DFT results

1. amorphous Ge$_{16}$Sb$_{19}$Te$_{22}$Se$_{43}$ (at.%): r2SCAN+rVV10 (remark: a learned potential made the glass; its conductivities tend to be high) Cahill–Pohl κ$_{min}$ at 300 K 0.24 W/m·K, high-temperature k$_{min}$ from the Cahill model 0.25 W/m·K, longitudinal wave velocity 2.17 km/s, transverse speed of sound 1.16 km/s
2. amorphous As$_{20}$Te$_{60}$Se$_{7}$S$_{13}$ (at.%): r2SCAN+rVV10 (remark: a learned potential made the glass; its conductivities tend to be high) Cahill–Pohl κ$_{min}$ at 300 K 0.24 W/m·K, high-temperature k$_{min}$ from the Cahill model 0.25 W/m·K, longitudinal wave velocity 2.20 km/s, transverse speed of sound 1.16 km/s